Computed values

GGA-PBEsol run on Li4SSe(101) surface (#123), film thickness 6.7 Å finished: surface energy = 0.35 J m⁻²
B3PW91 run on Zn3TlInSe6 (#146) finished: calculated bandgap energy = 1.71 eV
SCAN+rVV10 run on Hf2InTe4 (P2/m) finished: N(E) within ~0.2 eV of EF = 0.393 states/eV per atom
r²SCAN+U run on BiMnVO5 (#2) finished: stiffness coefficient c24 = 1.1 GPa, stiffness coefficient c25 = 12.1 GPa, stiffness coefficient c26 = 11.0 GPa, stiffness coefficient c34 = -11.8 GPa, stiffness coefficient c35 = 2.7 GPa, stiffness coefficient c36 = -8.0 GPa
r²SCAN run on Sr2Pt2Sn3 (C2/m) finished: volume-normalized absorption cross section of a small nanosphere in water (400–700 nm) = 21 μm²/μm³, volume-normalized absorption cross section of a small nanosphere in water (700–1350 nm) = 5.9 μm²/μm³
r²SCAN and r²SCAN+rVV10 run on Ba2MgHfS5 (#36) finished: static dielectric constant ε0 = 24.4
r²SCAN run on Cu5GaGe (#63) finished: Cu 3d orbital occupancy per atom = 9.7, Cu 3d-band center vs. EF (occupied states) = -3.37 eV, Ga 4s orbital occupancy per atom = 1.3, Ga 4s-band center vs. EF (occupied states) = -7.17 eV, Ga 4p orbital occupancy per atom = 2.7, Ga 4p-band center vs. EF (occupied states) = -4.00 eV
r²SCAN run on FePd5As(113) surface (#123) finished: surface energy = 1.44 J m⁻²
r²SCAN run on Ce2N2Cl5 (#65), 3 GPa finished: atomic volume = 24.6 A^3/atom
r²SCAN+rVV10 run on Pa-3 SrN2O6(100) on Pnma CaTiO3(010) finished: work per unit area to separate the interface into two free surfaces = 0.708 J m⁻², shortest interfacial contact distance = 2.17 Å, interface dipole potential step ΔV = 0.830 eV
GGA-PBEsol run on Zr4PdPtSi4 (#12) finished: atomic volume = 16.6 A^3/atom
optB86b-vdW run on YTe3 (Cmcm) finished: ΔHf = -0.96 eV per atom
rVV10 run on C5H6N2O4 (#2) (remark: doubtful) finished: effective mass of electrons = 3.10 mₑ
GGA-PBEsol run on Co2NiAg3 (P3m1) (remark: doubtful) finished: magnetocrystalline anisotropy per atom (positive favours an easy axis over an easy plane) = 0.072 meV per atom, magnetocrystalline anisotropy energy density (positive for an easy axis) = 0.847 MJ/m³
Boltzmann equation in PET-MAD, on a structure that the potential relaxed and DFT didn't run on HgGa2SiAs4 (#121), temperature: 300, grain: 50 finished: κC/(κP + κC) at 300 K (phonon BTE, ML potential) = 1.04 %, four-phonon scattering fraction for heat-carrying phonons at 300 K (BTE, MLIP) = 13.2 %, κ-weighted median phonon MFP (MLIP, BTE, 300 K) = 71.9 nm, a-axis lattice thermal conductivity at 300 K (BTE, machine-learned potential) = 8.97 W m-1 K-1, κ_lat along the b axis at 300 K from the phonon Boltzmann equation with a machine-learned potential = 8.97 W m-1 K-1, c-axis lattice thermal conductivity at 300 K from the Boltzmann transport equation with a machine-learned potential = 7.65 W m-1 K-1
rVV10 run on Ta2W3S10 (#8), 2D sheet, 1-layer-thick film finished: cleavage energy Ecl = 0.48 J m⁻²
r²SCAN run on Zr8ZnAl5 (#65) finished: average vacancy-set energy = 2.25 eV
r²SCAN with HSE06 band edges run on SrSi7N10 (#7), aluminum on the silicon site, 2a (0.1, 0.38, 0.36), allowed μi giving the lowest defect ΔHf (remark: further charges may be stable) finished: defect formation energy at mid-gap = 0.40 eV
r²SCAN+D3(BJ) run on PtSSe (#166) finished: lattice constant a = 3.623 Å, c lattice constant = 32.05 Å, D_calc = 8.373 g/cm^3, average distance from each atom to its closest neighbor = 2.436 Å
r²SCAN run on Mn3FeNi2 (#123), (110) plane strained biaxially by -3% finished: softest optical mode frequency at q = 0 (negative if unstable) = 142.5 cm^-1
LDA run on YNiZn3(010) surface (#11), film thickness 8.0 Å finished: N(E) within ~0.2 eV of EF = 0.587 states/eV per atom
r²SCAN run on Cu3RuO4 (P2/m) finished: magnetization M = 0.12 Bohr magnetons per atom
r²SCAN + SOC run on Ba2BiInS5 (#36), n-type carriers finished: thermoelectric power at 600 K and a carrier density of 1e+18 cm⁻³ = -640 μV/K, thermoelectric power at 600 K and a carrier density of 1e+19 cm⁻³ = -441 μV/K, thermoelectric power at 600 K and a carrier density of 1e+20 cm⁻³ = -244 μV/K, thermoelectric power at 600 K and a carrier density of 1e+21 cm⁻³ = -62 μV/K
r²SCAN+rVV10 run on Ba8AuN2 (#12) finished: shear elastic modulus = 3.5 GPa, Young's modulus = 9.2 GPa, negative ratio of transverse to axial strain = 0.31, D_calc = 3.89 g/cm^3, B = 7.8 GPa, universal elastic anisotropy index = 1.7
r²SCAN run on Mg2Pt4Cu2B (I4/mmm) finished: bulk modulus B0 = 174 GPa
HSE12 run on MgAs2O6 (#162) finished: calculated bandgap energy = 5.93 eV
r²SCAN run on Ni2Ge (#129), (001) plane strained biaxially by -2% finished: strain energy = 8.816 meV per atom, half-trace of the in-plane stress tensor (compression negative) = -6.007 GPa
r²SCAN run on AuZnAl4 (#123) finished: minimum Zn–Al interatomic distance = 2.57 Å, minimum Au–Al interatomic distance = 2.59 Å
r²SCAN+rVV10 with HSE06 band edges run on hexagonal AgCoO2(0001)/rhombohedral CaPtF6(01-12) heterojunction finished: valence band offset Ev(AgCoO2) − Ev(CaPtF6) = 2.36 eV, conduction band offset Ec(AgCoO2) − Ec(CaPtF6) = 0.50 eV
r²SCAN+U run on K2NaUBr8 (#10) finished: formation energy relative to the convex hull = 82 meV per atom, D_calc = 3.42 g/cm^3
r²SCAN run on Y3Co2Ge4 (C2/m), (100) surface, ending in half a plane of Y over Ge finished: tensile surface stress τ averaged over in-plane directions = 1.2 N/m
r²SCAN with HSE06 band edges run on HgZnS2 (#31), lanthanum on the mercury site, defect formation energy minimized over growth conditions finished: energy of formation for net charge +1 with the electron chemical potential at the VBM = 0.15 eV, energy of formation for net charge 0 with the electron chemical potential at the VBM = 1.64 eV, energy of formation for net charge -1 with the electron chemical potential at the VBM = 3.79 eV